Simulation summary

vdW-DF3-opt2 gives DyNiSb (space group F4̄3m, #216) a cell volume V of 250.0 Å³, a number of formula units Z of 4 and a volume per atom of 20.83 Å³.

DFT-r2SCAN predicts that Hf₂CSb₂ (space group P3̄m1, #164) has a unit cell volume of 107.0 Å³ and a number of atoms in the cell of 5.

DFT-PBE predicts that La₃RhTe₄ (space group R3m, #160) has a cell volume (hexagonal axes) of 871.7 Å³, a number of formula units Z of 3 and a volume per atom of 36.32 Å³.

r2SCAN+U+rVV10 gives CrF4 (space group P21/c) a unit cell volume of 115.1 Å³ and a number of atoms in the cell of 10.